{"formula": "SrAl₂Te₄", "sg": "Cccm", "xc": "r2SCAN+rVV10", "distance to the next valence band [eV]": 0.00}
{"formula": "Rb₄Hf₅O₁₂", "sg": "P-3m1", "xc": "DFT-r2SCAN", "distance to the next valence band [eV]": 0.07}